Crystal  Symmetry  System  Method  Remark  Result
Sc8NSe4S3  R-3m  -  r2SCAN meta-GGA  -  energy above hull (E_hull) 77 meV per atom; cohesive energy E_c 5.44 eV atom⁻¹; D(E_F) 0.44 per eV per atom; bare Sommerfeld coefficient 16.6 mJ/(mol K²); density 4.48 g cm⁻³
GaRuIn  Cmcm  -  PBEsol+DMFT  -  Sommerfeld constant 2.469 mJ/(mol K²)
Ga2Ti6N  Fm-3m  -  PBEsol+DMFT  -  Sommerfeld constant 42.489 mJ/(mol K²)
Sn2MgLa  P4/mmm  -  r2SCAN meta-GGA  -  energy above hull (E_hull) 63 meV per atom; cohesive energy E_c 3.61 eV atom⁻¹; D(E_F) 0.56 per eV per atom; bare Sommerfeld coefficient 5.28 mJ/(mol K²); density 6.16 g cm⁻³; formation energy per atom including spin-orbit coupling -0.577 eV atom⁻¹
VGe  P213  -  PBEsol+DMFT  -  Sommerfeld constant 3.174 mJ/(mol K²)
La2RuIrGe4  Amm2  -  r2SCAN meta-GGA  -  energy above hull (E_hull) 38 meV per atom; cohesive energy E_c 5.39 eV atom⁻¹; D(E_F) 0.55 per eV per atom; bare Sommerfeld coefficient 10.32 mJ/(mol K²); density 8.58 g cm⁻³; formation energy per atom including spin-orbit coupling -0.787 eV atom⁻¹
CrBaKS4  P21/m  -  r²SCAN+rVV10  -  energy above hull (E_hull) 95 meV per atom; cohesive energy E_c 4.11 eV atom⁻¹; D(E_F) 0.36 per eV per atom; bare Sommerfeld coefficient 5.88 mJ/(mol K²); density 3.20 g cm⁻³
Ir4Co5  -  (110) film, about 11 Å thick ({100} on the underlying cubic axes), with Ni for the outermost Co  PBEsol+DMFT  -  Sommerfeld constant 66.105 mJ/(mol K²)
AgCo2Sb4  R-3m  -  PBEsol+DMFT  -  Sommerfeld constant 8.351 mJ/(mol K²)
Nb3Li  Cmme  -  a learned potential, harmonic, at constant volume, without any electrons' part, on a structure that the potential relaxed and DFT didn't  -  constant-volume heat capacity C_V at 298 K (MLIP, harmonic approximation) 93.6 J/(mol K)
La4N2Se2S  C2/m  -  r2SCAN meta-GGA  -  phonon contribution to the entropy (T = 50 K) 38.7 J/(mol K); phonon contribution to the entropy (T = 100 K) 113.4 J/(mol K); phonon contribution to the entropy (T = 200 K) 225.9 J/(mol K); phonon contribution to the entropy (T = 298 K) 304.2 J/(mol K); phonon contribution to the entropy (T = 600 K) 452.7 J/(mol K); phonon contribution to the entropy (T = 1000 K) 565.2 J/(mol K)
Ti3P  P42/n  -  PBEsol+DMFT at 600 K with a fixed double counting  -  magnetic-ion contribution to the states at the poorer edge of the DMFT gap (0 if there is no gap or a wide band sets it) 0.00 %; electronic heat capacity coefficient by DMFT 8.36 mJ/(mol K²)
AlMn3NaO8  R-3m  -  a learned potential, quasi-harmonic to first order, at constant pressure, without any electrons' part, on a structure that the potential relaxed and DFT didn't  -  heat capacity at constant pressure at 300 K by a learned potential 230 J/(mol K)
Ag2Pt7Y3  R-3m  -  r2SCAN meta-GGA  -  energy above hull (E_hull) 103 meV per atom; cohesive energy E_c 5.68 eV atom⁻¹; D(E_F) 0.58 per eV per atom; bare Sommerfeld coefficient 16.4 mJ/(mol K²); density 13.67 g cm⁻³; formation energy per atom including spin-orbit coupling -0.841 eV atom⁻¹
Al3Cu7Ru2  I-4m2  biaxial ε_∥ = +2%, (001) plane  PBEsol+DMFT  -  Sommerfeld constant 19.84 mJ/(mol K²)
Ti2CoAl2  I4mm  -  PBEsol+DMFT  -  Sommerfeld constant 11.360 mJ/(mol K²)
TaVGe4  C2/m  -  PBEsol+DMFT  -  Sommerfeld constant 5.802 mJ/(mol K²)
Ir3La4  R-3m  -  r2SCAN meta-GGA  -  energy above hull (E_hull) 58 meV per atom; cohesive energy E_c 6.00 eV atom⁻¹; D(E_F) 0.40 per eV per atom; bare Sommerfeld coefficient 6.58 mJ/(mol K²); density 10.36 g cm⁻³; formation energy per atom including spin-orbit coupling -0.673 eV atom⁻¹
AuRhZrSc  P4mm  -  r2SCAN meta-GGA  -  energy above hull (E_hull) 82 meV per atom; cohesive energy E_c 5.43 eV atom⁻¹; D(E_F) 0.83 per eV per atom; bare Sommerfeld coefficient 7.88 mJ/(mol K²); density 9.89 g cm⁻³; formation energy per atom including spin-orbit coupling -0.798 eV atom⁻¹
Au2Nb3  I4/mmm  -  PBEsol+DMFT  -  Sommerfeld constant 9.380 mJ/(mol K²)
VCu3Se4  P-43m  -  r2SCAN meta-GGA  -  phonon contribution to the entropy (T = 50 K) 33.6 J/(mol K); phonon contribution to the entropy (T = 100 K) 95.2 J/(mol K); phonon contribution to the entropy (T = 200 K) 199.2 J/(mol K); phonon contribution to the entropy (T = 298 K) 271.2 J/(mol K); phonon contribution to the entropy (T = 600 K) 405.6 J/(mol K); phonon contribution to the entropy (T = 1000 K) 506.4 J/(mol K)
CuCoIrTi  Pmmm  -  PBEsol+DMFT  -  Sommerfeld constant 21.740 mJ/(mol K²)
BiGa2In4  Cmmm  -  r2SCAN meta-GGA  -  energy above hull (E_hull) 87 meV per atom; cohesive energy E_c 2.45 eV atom⁻¹; D(E_F) 0.43 per eV per atom; bare Sommerfeld coefficient 7.00 mJ/(mol K²); density 7.51 g cm⁻³; formation energy per atom including spin-orbit coupling 0.060 eV atom⁻¹
amorphous Ge47S32Se21  -  -  r²SCAN+rVV10  a learned potential made the glass  vibrational entropy at room temperature 4.28 k_B per atom; zero-point energy 32.9 meV per atom